P63/mmc Ti2AlC (0001) on a F-43m SiC (111)A substrate, lattice match 2 was studied in r2SCAN+rVV10, where its shortest interatomic distance across the interface equals 2.20 angstrom.
orthorhombic Ir3ZrHf2 [#65] was studied in r2SCAN, where its volume-normalised absorption cross-section of a small spherical particle in water over 400–700 nm equals 17 μm²/μm³ and its volume-normalised absorption cross-section of a small spherical particle in water over 700–1350 nm equals 4.8 μm²/μm³.
Within r2SCAN, cubic PtPdV6 [#200] is found to have a formation energy of -0.3 eV per atom.
orthorhombic Cu2BaSiTe4 [#23] was studied in HSE06+SOC, where its Seebeck coefficient Sa of the undoped material at 300 K equals -631 μV K⁻¹, its Seebeck coefficient Sa of the undoped material at 600 K equals -335 μV K⁻¹, its Seebeck coefficient Sa of the undoped material at 900 K equals -236 μV K⁻¹, its intrinsic Seebeck coefficient along the b axis at 300 K equals 258 μV K⁻¹, its intrinsic Seebeck coefficient along the b axis at 600 K equals 152 μV K⁻¹ and its intrinsic Seebeck coefficient along the b axis at 900 K equals 108 μV K⁻¹.
Within WC, La2Cu2GeSn [P-6m2] is found to have a computed Eg of 0.0 eV.
Within r2SCAN, hexagonal NiZr4C3 [#194] is found to have an energy width ΔE of the hyperbolic window of 0.00 eV and a mean interband ε″ (800–2500 nm) of 32.
A neutral In vacancy defect in orthorhombic In3Au3Ba [#59] (lattice site 4e, (x, y, z) = (0.25, 0.06, 0.61), at the In-rich chemical potential) was studied in r2SCAN, where its E_f (unrelaxed) equals 1.58 eV.
Within r2SCAN+rVV10 shifted to the HSE06 gap, monoclinic Nb3Rb2Cl9 [#12] is found to have a refractive index n for 589 nm light polarised almost normal to the a–b plane of 1.90, a refractive index for 589 nm light polarised parallel to the b-axis of 1.90 and a refractive index at 589 nm in a direction 4° from the a axis of 2.02.
Within r2SCAN+rVV10, CsRbYb2P2 [P4mm] is found to have a minimum Yb–P interatomic distance of 2.83 angstrom, a minimum Cs–P interatomic distance of 3.56 angstrom and a minimum Rb–P interatomic distance of 3.57 angstrom.
Within N12-SX, tetragonal ordered CsMg0.5Cd0.5P [#115] is found to have a computed Eg^dir of 1.596 eV.
monoclinic SrSiP2 [#15] was studied in r2SCAN, where its CBM effective mass equals 0.40 m_0.
rhombohedral SnAl2ZnO6 [#146] was studied in MACE-MPA-0 (machine-learned potential), where its formation energy equals -2.4 eV per atom.
The (10-11) face of trigonal Mn4B2S6O25 [#147] (O (out of MnO3) termination above half a layer of O, S, MnO2 (out of MnO3) and O, from the bulk band edges) was studied in r2SCAN+U, where its surface ionization potential equals 8.1 eV.
cubic ZrBiBaNaO6 [#216] was studied in HSE06, where its computed minimum direct energy gap equals 3.05 eV, its computed electronic band gap Eg with SOC included equals 3.07 eV and its computed minimum direct band gap with spin-orbit coupling equals 3.10 eV.
monoclinic Zr4HfC4 [#12] was studied in r2SCAN, where its bulk modulus B0 equals 187 GPa.
Within r2SCAN+rVV10, PdPtAuTe4 [Imma] is found to have an EFG Vzz (Pd) of -3.01 ×10²¹ V/m², an EFG asymmetry (Pd) of 0.22, a magnitude of e²qQ/h at the Pd site of 48.0 MHz and a Pd NQR frequency ν_NQR (highest line) of 14.3 MHz.
Within r2SCAN, tetragonal Sc4Sr [#139] is found to have a C11 of 69.8 GPa, a C12 of 5.1 GPa, a C13 of 33.0 GPa, a C33 of 58.9 GPa, a C44 of 25.4 GPa and a C66 of 26.3 GPa.
rhombohedral Tb3PmNa4Te8 [#166] was studied in r2SCAN+rVV10, where its density of states effective mass for electrons equals 1.1 m_0, its electron effective density of states (Nc) at 300 K equals 2.9e+19 per cm³, its ΔE to next CB equals 0.00 eV, its hole effective mass mp* equals 0.53 m_0, its mdh* equals 1.1 m_0 and its valence-band effective DOS at 300 K equals 2.7e+19 per cm³.
Within r2SCAN+rVV10, tetragonal Cu8Pd23AgB4 [#99] is found to have an electronic density of states near the Fermi level (within about 0.4 eV) of 0.483 states/eV per atom.
ScNiB2 [Pnma] was studied in r2SCAN, where its unscreened Drude plasma energy equals 3.43 eV, its lowest principal unscreened plasma frequency equals 3.12 eV, its lowest bulk plasmon energy equals 19.34 eV, its plasmonic quality factor −ε1/ε2 at 633 nm equals 0.42, its solar absorptance of an opaque sample equals 41 % and its visible light transmission (VLT) through a 10 nm film equals 30 %.
Within r2SCAN+U, LaBi3Mn8O20 [Pm] is found to have a minimum Mn–O interatomic distance of 1.86 angstrom, a minimum Bi–O interatomic distance of 2.26 angstrom and a minimum La–O interatomic distance of 2.42 angstrom.
monoclinic Al9Co2 [#14] was studied in r2SCAN, where its PDOS(EF) of cobalt 3d orbitals per eV per atom of Co equals 0.33 and its PDOS(EF) of aluminum 3p orbitals per eV per atom of Al equals 0.15.
tetragonal BiYO4 [#88] was studied in r2SCAN, where its O 2p orbital occupancy per atom equals 4.9 and its centroid of the occupied O 2p PDOS (E_VBM = 0) equals -1.72 eV.
monoclinic Sc3Na6Sb5Se15 [#8] (spin-restricted) was studied in r2SCAN+rVV10, where its mass per unit volume equals 4.75 g cm⁻³ and its atomisation energy per atom equals 3.64 eV per atom.
Within r2SCAN+U, tephroite (Mn2SiO4) is found to have an E_hull of 0.0 meV/atom and a mass per unit volume of 4.12 g cm⁻³. Experiment gives Mn2SiO4 (Pnma) a density of 4.128 g/cm³ (olivine, 298 K, X-ray).
The (11-20) surface of In3Al2N2P3 [R3m] (7.6 Å film) was studied in PBEsol, where its surface ionization potential equals 5.4 eV.
Within r2SCAN, cubic Zn4FeSc [#216] is found to have a largest local spin moment inside an integration sphere of 2.81 μB.
Within r2SCAN, a dilute Bi solute in IrO2 [P42/mnm] (remark: it replaces Ir) is found to have a heat of solution ΔH_sol at the solubility limit of 1.83 eV and a relaxation volume ΔV_rel of 10.3 Å³ per solute atom.
monoclinic Ba3In2P4O16 [#14] was studied in r2SCAN, where its vib. free energy (50 K) equals 82 meV/atom, its vib. free energy (100 K) equals 80 meV/atom, its vib. free energy (200 K) equals 69 meV/atom, its vib. free energy (298 K) equals 52 meV/atom, its vib. free energy (600 K) equals -34 meV/atom and its vib. free energy (1000 K) equals -201 meV/atom.
Within r2SCAN+rVV10, monoclinic PdBa2PH [#11] is found to have a CBM effective mass of 0.68 m_0.
Within r2SCAN+rVV10, FrKNaSb [P-3m1] is found to have a ⟨q_Bader⟩(Fr) of 0.60 e, a ⟨q_Bader⟩(K) of 0.71 e, a ⟨q_Bader⟩(Na) of 0.76 e and a ⟨q_Bader⟩(Sb) of -2.06 e.
Within r2SCAN, tetragonal GaCd2AgS4 [#121] (remark: signs depend on the cell's orientation) is found to have a piezoelectric constant d14 of -12.8 pC/N and a piezoelectric constant d36 of -7.3 pC/N.